{"formula": "orthorhombic WSeTe", "sg": "Pmmn, orthorhombic", "xc": "PET-OMat-S (machine-learned potential)", "remark": "doubtful: it includes the strain energy of another functional's geometry", "energy of formation [eV/atom]": -0.29}
{"formula": "TaVRh", "sg": "Amm2", "xc": "r2SCAN meta-GGA", "energy of formation [eV/atom]": -0.38}
{"formula": "monoclinic HfAsN₃", "sg": "C2/m, monoclinic", "xc": "r2SCAN meta-GGA", "energy of formation [eV/atom]": -0.62}
{"formula": "monoclinic NaCa₂MnBr₈", "sg": "P2/m, monoclinic", "xc": "r²SCAN+U+rVV10", "energy of formation [eV/atom]": -1.69}